First-principles data

compound & symmetry & functional & result \\
\hline
monoclinic hafnium niobium chromium nitride (HfNbCrN$_3$) & C2, no. 5 & PET-OMat-S (machine-learned potential) & unit cell volume 127.8 Å³; number of formula units Z 2 \\
rhombohedral cesium sodium sulfide (CsNaS) & R$\bar{3}$m, no. 166 & mBEEF & conventional cell volume (hexagonal axes) 628.9 Å³; number of atoms in the cell 18; volume per atom 34.94 Å³ \\
trigonal lithium lanthanum yttrium arsenide (Li$_6$LaYAs$_4$) & P$\bar{3}$m1, no. 164 & optB86b-vdW & unit-cell volume 217.3 Å³; number of atoms in the cell 12 \\
trigonal strontium vanadium palladium selenide (SrV$_2$PdSe$_8$) & P$\bar{3}$, no. 147 & LDA+U & cell volume V 275.4 Å³; number of atoms in the cell 12; volume per atom 22.95 Å³ \\
monoclinic intermetallic W$_{10}$AgAu & C2/m, no. 12 & EAM (force field) & conventional cell volume 393.8 Å³; number of atoms in the cell 24 \\
AlTe & Fm-3m & r²SCAN & volume of the conventional unit cell 199.4 Å³; number of formula units Z 4; volume per atom 24.92 Å³ \\
tetragonal Be$_2$TeS & I$\bar{4}$2d, no. 122 & r2SCAN+rVV10 & unit cell volume 288.5 Å³; number of formula units Z 4 \\
monoclinic Ba$_3$O$_2$At$_2$ & C2/m, no. 12 & r2SCAN+rVV10 & unit cell volume 469.7 Å³; number of atoms in the cell 14; volume per atom 33.55 Å³ \\